Computed values

At the r2SCAN level, rhombohedral AgRb<sub>5</sub>P<sub>2</sub> (space group R-3m) shows a volume of the conventional unit cell (hexagonal axes) of 821.0 Å³ and a number of formula units Z of 3.
At the vdW-DF3-opt1 level, trigonal MoWNbSe<sub>6</sub> (space group P3m1) shows a conventional cell volume of 185.1 Å³, a number of formula units Z of 1 and a volume per atom of 20.56 Å³.